First-principles data

Compound  Symmetry  Method  Modulus of hydrostatic compression [GPa]
C$_{6}$H$_{14}$Cl$_{4}$N$_{4}$  No. 58  r²SCAN+rVV10  25.1